DFT results

According to r2SCAN+rVV10, rhombohedral MgCaTe₂ (R3̄m, no. 166) has a total moment μ_tot of 0.00 μB per formula unit. According to rev-vdW-DF2, monoclinic PtMnS₄ (P2/m, no. 10) (remark: another spin order may be lower) has a magnetic moment of 2.83 μB/formula unit. At the DFT-LDA level, orthorhombic Pt₃Fe₃Mn₂ (Pmm2, no. 25) (remark: doubtful; another spin order may be lower) shows a total magnetic moment of 5.16 μB per formula unit. According to r²SCAN, monoclinic Nb₃Hf₅Sc₂C₁₀ (C2/m, no. 12) has a net moment per formula unit of 0.00 μB. At the r2SCAN+rVV10 level, orthorhombic SO₂ (Aea2, no. 41) shows a M_tot per f.u. of 0.00 Bohr magnetons. At the r²SCAN level, CoIr6Al (Fm-3m) shows a total magnetic moment of 0.00 μB per formula unit. At the r2SCAN+rVV10 level, monoclinic TiLi₂O₃ shows a magnetic moment of 0.00 μB/formula unit. According to r²SCAN, triclinic Al₂Si₂O₇ (P1̄, no. 2) has a magnetic moment of 0.00 μB per formula unit. According to SOGGA, Mn2Co4AlSn (C2/m) (remark: another spin order may be lower) has a M_tot per f.u. of 9.04 Bohr magnetons. At the r²SCAN level, orthorhombic GaZn₆Mn₂ (Fmmm, no. 69) shows a total spin moment of 0.00 μB/formula unit. According to r²SCAN, orthorhombic Ni₂CaP₄ (Fddd, no. 70) has a magnetic moment per formula unit of 0.00 μB. At the r²SCAN level, orthorhombic Ni₂FeMnB₄ (Pmm2, no. 25) shows a total magnetic moment of 4.49 μB per formula unit. At the r²SCAN level, tetragonal Li₂S (P4₂/mnm, no. 136) shows a magnetic moment per formula unit of 0.00 μB. At the GGA-PBEsol level, hexagonal ZnRuThH₂ (P6₃/mmc, no. 194) shows a total magnetic moment per formula unit of 0.00 μB. According to r2SCAN+U, Mg3Mn2O8 (Cmce) has a total magnetic moment of 0.00 μB per formula unit. At the r²SCAN level, orthorhombic RhCoTlO₄ (Pnma, no. 62) shows a total magnetic moment of 0.00 μB/formula unit. At the r²SCAN level, PbSn(BO3)2 (R-3) shows a magnetic moment of 0.00 μB/formula unit. According to r2SCAN+U, triclinic Rh₇Mn₉Li₇O₃₂ (P1, no. 1) (remark: the magnetic order is undecided) has a net magnetic moment of 21.00 μB per formula unit. At the r²SCAN level, monoclinic IrK₂Cs₂O₆ (C2/m, no. 12) shows a net magnetic moment of 0.00 μB per formula unit. At the r²SCAN level, orthorhombic Nb₇C₂ (Pmn2₁, no. 31) shows a total magnetic moment per formula unit of 0.00 μB. At the HSE level, rhombohedral V₃ScO₆ (R3, no. 146) (remark: other calculations of this phase find no net moment) shows a magnetic moment per formula unit of 6.0 μB. According to r²SCAN, TiVB4 (Immm) has a magnetic moment of 0.00 μB per formula unit. At the optB86b-vdW level, tetragonal AlFe₂Mn (I4/mmm, no. 139) shows a M_tot per f.u. of 0.00 Bohr magnetons. According to r²SCAN, monoclinic InSbTe (P2₁/m, no. 11) has a net moment of 0.00 μB/formula unit. At the r2SCAN+U+rVV10 level, triclinic Ti₂BiO₅ (P1̄, no. 2) shows a M_tot per f.u. of 0.00 Bohr magnetons. At the GGA-PBEsol level, tetragonal Ag₂Ti (I4/mmm, no. 139) shows a net magnetic moment of 0.44 μB/formula unit. At the r²SCAN level, tetragonal Hf₃GeO₈ (I4̄2m, no. 121) shows a net magnetic moment of 0.00 μB per formula unit. According to r²SCAN, cubic SnRhMgSc (F4̄3m, no. 216) has a total spin moment of 0.00 μB/formula unit. According to r²SCAN, PrMgPdZn3 (Amm2) (remark: 4f moments left out) has a M_tot per f.u. of 0.00 Bohr magnetons. At the r2SCAN+rVV10 level, orthorhombic SrRa₂Cl₆ (Immm, no. 71) shows a total moment μ_tot of 0.00 μB per formula unit. According to r²SCAN, tetragonal Co₂GeO₆ (P4₂/mnm, no. 136) has a total spin moment of 2.00 μB/formula unit. According to rev-vdW-DF2, trigonal NbTi₂Te₆ (P3̄1m, no. 162) has a net magnetic moment of 0.00 μB per formula unit.